Calculated properties

Within r2SCAN meta-GGA, tetragonal YSc₂Mg (space group P4/mmm) is found to have a unit cell volume (4 atoms) of 105.4 Å³.
Within r2SCAN+rVV10, InTaS3I (space group Pc) is found to have a volume of the conventional unit cell of 669.1 Å³, a number of atoms in the cell of 24 and a volume per atom of 27.88 Å³.
L12 NiAu₃ was studied in DFT-LDA, where its volume of the unit cell (Z = 1) equals 60.28 Å³.
tetragonal BaPt₂S₃ (space group P4₁2₁2) was studied in SevenNet-l3i5 (machine-learned potential), where its unit cell volume equals 589.3 Å³ and its number of atoms in the cell equals 24.
Within DFT-LDA, LiTlS (space group P3m1) is found to have a unit cell volume (3 atoms) of 64.21 Å³.
orthorhombic RbOsSbO₆ (space group Imma) was studied in r2SCAN meta-GGA, where its volume of the unit cell (Z = 4) equals 529.6 Å³.
trigonal ordered Ba₀.₅Sr₀.₅In₂O₄ (space group P-31m) was studied in SevenNet-l3i5 (machine-learned potential), where its unit-cell volume (14 atoms) equals 256.7 Å³.
Within r2SCAN meta-GGA, orthorhombic ScMoO₃ (space group Pnma) is found to have a volume of the unit cell (20 atoms) of 222.0 Å³.
monoclinic Sn₂GeSe₃ (space group Cm) was studied in PET-MAD-S 1.6 (machine-learned potential), where its volume of the conventional unit cell equals 320.7 Å³ and its number of atoms in the cell equals 12.
Within GFN1-xTB (tight binding), cubic Cu₇Te (space group Fm-3m) is found to have a unit-cell volume of 466.5 Å³ and a number of atoms in the cell of 32.
Within r2SCAN meta-GGA, rhombohedral Ti₇Cr₆ (space group R-3m) is found to have a cell volume V (hexagonal axes) of 553.2 Å³ and a number of formula units Z of 3.
Within r2SCAN meta-GGA, orthorhombic Ru₂Al (space group Cmcm) is found to have a unit cell volume of 160.8 Å³ and a number of atoms in the cell of 12.
Within GGA-PBEsol, monoclinic ordered Ba₀.₅Sr₁.₅Zn (space group C2/m) is found to have a cell volume of 951.1 Å³ and a number of atoms in the cell of 24.
Within r2SCAN meta-GGA, tetragonal Ba₃Sr₃GaBiO₂ (space group P-4m2) is found to have a unit cell volume of 295.5 Å³ and a number of atoms in the cell of 10.
orthorhombic InAlPSb (space group Pmm2) was studied in GGA-PBE, where its unit-cell volume equals 112.5 Å³ and its number of formula units Z equals 1.
cubic InNbO₄ (indium niobate) (space group F-43m) was studied in optB88-vdW, where its unit cell volume equals 727.6 Å³ and its number of formula units Z equals 4.
monoclinic HfSn₂PtS₈ (space group C2/m) was studied in BEEF-vdW, where its unit cell volume (24 atoms) equals 563.5 Å³.
Within r2SCAN meta-GGA, FeNiBe4 (space group P4/mmm) is found to have a conventional cell volume (6 atoms) of 52.26 Å³.
triclinic Sc₃MoN₅ (space group P-1) was studied in r2SCAN meta-GGA, where its unit cell volume (Z = 8) equals 889.2 Å³ and its volume per atom equals 12.35 Å³.
tetragonal SrCdAsF (space group P4/nmm) was studied in SevenNet-l3i5 (machine-learned potential), where its unit cell volume (8 atoms) equals 175.2 Å³.
ScHf3N4 (space group Pm-3m) was studied in r2SCAN meta-GGA, where its cell volume V (8 atoms) equals 91.92 Å³.
orthorhombic Re₃B (space group Cmcm) was studied in revTPSS, where its volume of the unit cell equals 194.7 Å³ and its number of atoms in the cell equals 16.
Within r2SCAN meta-GGA, trigonal SrSnF₆ (space group P312) is found to have a conventional cell volume of 137.0 Å³ and a number of formula units Z of 1.
hexagonal Ge₃Si₃N₈ (space group P-6) was studied in MACE-MPA-0 (machine-learned potential), where its cell volume V equals 162.0 Å³, its number of formula units Z equals 1 and its volume per atom equals 11.57 Å³.